{"compound": "zirconium antimonide (Zr5Sb3)", "space_group": "Pnma, No. 62", "method": "r2SCAN meta-GGA", "shear modulus μ [GPa]": 46.3, "tensile modulus [GPa]": 122, "Poisson ratio": 0.32, "ρ [g/cm^3]": 7.48, "bulk modulus of elasticity [GPa]": 114, "elastic anisotropy (universal index)": 0.25}
{"compound": "Zr3Cu4Si2 on InAlAs2(001)", "method": "r2SCAN meta-GGA", "interfacial energy per unit area (γ_int) [J/m²]": 0.39}